Simulation summary

a-Al25Hf12.5O62.5 (at.%), Zn substituting for Al (ZnAl), mean over sites, Fermi level at the valence band's top, against hcp Zn and fcc Al; DFT (r2SCAN) (remark: the same calculation in HSE06 failed its lab check; a learned potential made the glass); ΔEf (charge state 0) 6.04 eV; ΔEf (charge state -1) 6.51 eV
Hf4SbAsP2 (#187); DFT (r2SCAN); resistivity–mean free path product along the worst axis 69.2 ×10⁻¹⁶ Ω m²